{"compound": "Hg₄ZnSe₂Te₃", "space_group": "R3m", "system": "(112̄0)-plane biaxial strain: -3%", "method": "DFT-LDA", "calculated band gap [eV]": 0.0}